First-principles data

| Crystal | Space group | Method | Result |
|---|---|---|---|
| ZrCu | Pm-3m, no. 221 | LAK | cell volume (Z = 1) 36.39 Å³ |
| Al₂InN₃ | P-3m1, no. 164 | rev-vdW-DF2 | unit-cell volume 58.97 Å³; number of atoms in the cell 6; volume per atom 9.828 Å³ |
| HgMgS₂ | C2/m, no. 12 | SG4 | volume of the unit cell 170.4 Å³; number of formula units Z 2 |
| Cr15Ta16WO88 | R3m | r2SCAN+rVV10 | cell volume (hexagonal axes) 5069 Å³; number of formula units Z 3 |